Q: What does PET-OMat-S (machine-learned potential) give for SrRhAg₂F₈ (space group I-4m2, no. 119)?
A: The unit cell volume is 342.8 Å³ and the number of formula units Z is 2.

Task: estimate the HSE06 result for Sc₃In₂GaN₆ (space group Amm2, no. 38).
Answer: volume of the conventional unit cell (24 atoms) 275.1 Å³

Task: estimate the r²SCAN result for Rb2KPdCl4F2 (space group C2/m).
Answer: unit cell volume 510.5 Å³ and number of formula units Z 2

Task: estimate the WC result for Hf₂Sn (space group P6₃/mmc, no. 194).
Answer: unit cell volume 126.0 Å³, number of atoms in the cell 6 and volume per atom 21.00 Å³

Q: What does rVV10 give for Pt₃TeS₄Se (space group R3, no. 146)?
A: The cell volume V (hexagonal axes, Z = 3) is 561.5 Å³.

Task: estimate the MACE-MPA-0 (machine-learned potential) result for SiHfCN (space group P4/mmm, no. 123).
Answer: volume of the conventional unit cell (Z = 1) 43.58 Å³ and volume per atom 10.90 Å³

Task: estimate the r²SCAN result for Y₄NiCu₃ (space group P4/mmm, no. 123).
Answer: conventional cell volume (Z = 1) 162.7 Å³

Task: estimate the r²SCAN result for Ba₂LaAg₂TaO₈ (space group P4/mmm, no. 123).
Answer: cell volume (Z = 1) 206.6 Å³